Computed values

Formula	Space group	Functional	Result
La4Ni3Sb8	P-4m2	r2SCAN+rVV10	lightness (L*) 72; a* value -1; CIELAB b* 5; CIELAB chroma 5
Bi4Te3S3	R3m	r2SCAN+rVV10	average net Bader charge per Bi atom 1.04 e; average net Bader charge per Te atom -0.43 e; average net Bader charge per S atom -0.96 e